First-principles data

With r²SCAN-L, we obtain for CuSc2O in R3m a cell volume V (hexagonal axes, 12 atoms) of 175.6 Å³.

Calculations on ZnMoO4 in C2/c with DFT (PBEsol) yield a conventional cell volume of 271.7 Å³, a number of atoms in the cell of 24 and a volume per atom of 11.32 Å³.

With DFT (r2SCAN), we obtain for YbSbO4 in I41/amd a unit cell volume (Z = 4) of 340.8 Å³ and a volume per atom of 14.20 Å³.

With SevenNet-l3i5 (machine-learned potential), we obtain for Ga2NAs in Pmn21 a conventional cell volume of 135.1 Å³ and a number of atoms in the cell of 8.